Task: estimate the r2SCAN+rVV10 result for a bilayer with WTeS on top of MoSi$_2$N$_4$.
Answer: E$_b$ 19.74 meV Å⁻², vdW gap width 3.242 angstrom and interface dipole 0.151 eV